Computed values

| crystal | space group | case | theory | average sphere-integrated spin moment magnitude per Ni atom [μ_B] |
|---|---|---|---|---|
| Ni<sub>x</sub>Zn<sub>1−x</sub>O (x = 0.75) | #225 | statistically disordered mixed crystal | r²SCAN+U | 1.67 |